crystal, space group, system, functional, result
Nb2Sn3SSe9, "P3m1, trigonal", -, PBEsol+DMFT, γ 17.79 mJ/(mol K²)
RuRhPt2, "R3m, rhombohedral", -, r²SCAN, convex hull distance ΔE_hull 25 meV/atom; energy of cohesion 5.79 eV per atom; density of states at the Fermi energy 1.15 per eV per atom; band-structure Sommerfeld coefficient γ_band 10.80 mJ/(mol K²); ρ_calc 17.04 g/cm³; heat of formation with spin-orbit effects included -0.006 eV per atom
Mn2C, "Pnnm, orthorhombic", uniaxial strain ∥ [010]: +0.8%, PBEsol+DMFT, γ 23.034 mJ/(mol K²)
LaNiSnSi, "Cmcm, orthorhombic", -, PBEsol+DMFT, γ 4.216 mJ/(mol K²)